Simulation summary

crystal	symmetry	method	result
KCuF2	I41/amd	HSE06	conventional cell volume 278.2 Å³; number of atoms in the cell 16
Be8Si8BiSb15	C2	HSEsol	unit cell volume 1535 Å³; number of atoms in the cell 64; volume per atom 23.98 Å³